DFT results

CaAlSb (space group I4/mmm) by LDA -> unit cell volume 283.7 Å³, number of atoms in the cell 12
Al2Cu (space group I4/mmm) by r²SCAN-L -> unit cell volume (Z = 2) 85.11 Å³
Co3CuZr8 (space group C222) by PET-OMat-S (machine-learned potential) -> unit cell volume 445.5 Å³, number of atoms in the cell 24, volume per atom 18.56 Å³
B2GeHf2 (space group P63/mmc) by r2SCAN -> unit cell volume 134.4 Å³, number of formula units Z 2